Simulation summary

formula  symmetry  theory  result
Cs3EuF6  R-3m  DFT (r2SCAN)  valence band edge splitting ΔEv between spin channels 1.84 eV; absolute difference between majority- and minority-spin CBM energies 3.67 eV
NaMgNiIO6  P312  DFT (r2SCAN)  volume 12 Å³/atom